According to r2SCAN, against HSE06's band edges, interstitial H in BeAl2S4 (space group Fd-3m) has a depth of the hydrogen interstitial donor level below the conduction band edge of 1.24 eV, an acceptor CTL w.r.t. VBM of 1.92 eV and a trap depth of the deepest defect level, relative to the nearest band edge of 1.24 eV.